Simulation summary

Within LDA, TbCo2Ge2 [I4/mmm] is found to have a unit cell volume of 148.4 Å³, a number of formula units Z of 2 and a volume per atom of 14.84 Å³.
Within r2SCAN, TaV2W2Si10 [I4/mmm] is found to have a conventional cell volume of 398.7 Å³, a number of formula units Z of 2 and a volume per atom of 13.29 Å³.
rhombohedral Hg1 Mg1 Te2 [R3m] was studied in BLYP, where its cell volume (hexagonal axes, 12 atoms) equals 459.5 Å³ and its volume per atom equals 38.29 Å³.
Within r2SCAN, hexagonal Al3 B3 Na1 O12 Rb5 [P-6] is found to have a volume of the unit cell of 416.4 Å³ and a number of atoms in the cell of 24.
Within r2SCAN, ZnBePN3 [Cc] is found to have a conventional cell volume of 216.7 Å³, a number of atoms in the cell of 24 and a volume per atom of 9.030 Å³.
Within r2SCAN, TlCuMnSe2 [I-4m2] is found to have a unit-cell volume of 228.7 Å³ and a number of atoms in the cell of 10.
Within r2SCAN, tetragonal Au3 Sc1 Y2 [P4/mmm] is found to have a conventional cell volume of 130.6 Å³ and a number of atoms in the cell of 6.
tetragonal C2 Hf1 Ti1 [P4/mmm] was studied in optB88-vdW, where its volume of the conventional unit cell equals 45.82 Å³ and its number of formula units Z equals 1.